| compound | symmetry | theory | ε$_2$^inter(3 eV) | ε$_2$^inter(5 eV) |
|---|---|---|---|---|
| ScCo4Zn8 | I4/mmm | r2SCAN meta-GGA | 15 | 7.4 |